Calculated properties

compound & symmetry & system & method & remark & result \\
\hline
orthorhombic GeSeS & Pmm2, #25 & - & HSE06 & - & calculated least direct gap 0.90 eV; calculated band gap with spin-orbit coupling 0.92 eV \\
Al0.875Ga0.125Sb/Al0.0625Ga0.9375Sb on GaSb(001) & - & - & HSE06 + SOC & - & electron barrier from the first layer into the second -0.398 eV; hole barrier from the first layer into the second -0.356 eV; calculated first layer's gap 1.394 eV; calculated second layer's gap 0.640 eV \\
CuZn(110) bonded to brookite-structured TiO2(110) & - & - & r2SCAN+rVV10 with HSE06 band edges & - & electron barrier 0.46 eV \\
tetragonal RbSrAs & P4/nmm, #129 & - & HSE06 & - & lattice constant a 5.463 Å; lattice constant c 8.011 Å; density 3.445 g/cm³; mean distance to the nearest neighbour 3.226 Å \\
orthorhombic CaGa2Se2Te2 & Cccm, #66 & - & PET-OMAD-S (machine-learned potential) & - & lowest optical phonon at the zone centre (negative if imaginary) 37.60 cm⁻¹ \\
cubic MnZnGe & F-43m, #216 & - & r2SCAN & - & bulk modulus 79 GPa \\
tetragonal Zn4Ga4Al & I4/mmm, #139 & - & r2SCAN & - & states at the Fermi level per eV per atom of its element (Zn 3d) 0.011; states at the Fermi level per eV per atom of its element (Ga 4s) 0.11; states at the Fermi level per eV per atom of its element (Ga 4p) 0.30; states at the Fermi level per eV per atom of its element (Al 3p) 0.22 \\
orthorhombic BaAu2SnS4 & I222, #23 & - & r2SCAN+rVV10 & - & bulk modulus 35 GPa \\
monoclinic Mg3Cd2S2Te3 & Cm, #8 & - & SCAN & - & mean electron mass 0.19 electron masses \\
cubic In3GaSb4 & P-43m, #215 & - & r2SCAN+rVV10 & - & distance to the next valence band 0.00 eV \\
LaAl2Si2 & P-3m1 & - & r2SCAN & - & volume 21.8 Å³ per atom \\
monoclinic CdHgSTe & Cm, #8 & - & HSE06 & - & energy of formation -0.44 eV per atom \\
RuSn2 & I4/mcm & - & r2SCAN & - & unscreened plasma energy of free electrons 5.53 eV; least unscreened plasma energy over polarisations 4.68 eV; lowest plasmon 16.03 eV; sunlight absorbed by an opaque piece 45 %; daylight through a 10 nm film 40 %; width of hyperbolic range 0.09 eV \\
PdPtNi2Ge2 & P4mm & 1 + 1 superlattice & PBEsol & - & volume 13.3 Å³ per atom \\
MgPd6Al & P4/mmm & - & r2SCAN & metallic, and in good metals electrons carry most of the heat & bulk over shear modulus 4.12; longitudinal sound speed 4.70 km/s; transverse sound speed 2.01 km/s; mean sound speed 2.28 km/s; Debye temperature 276 K; minimum lattice thermal conductivity 0.80 W/(m K) \\
SrLaCoMnO6 & Cm & - & r2SCAN+U & - & electrons per atom (filled shells, La 5d) 1.1; band centre from the valence band top (filled shells, La 5d) -2.85 eV; electrons per atom (filled shells, La 4f) 0.2; band centre from the valence band top (filled shells, La 4f) -1.90 eV; electrons per atom (filled shells, Co 3d) 6.8; band centre from the valence band top (filled shells, Co 3d) -5.00 eV \\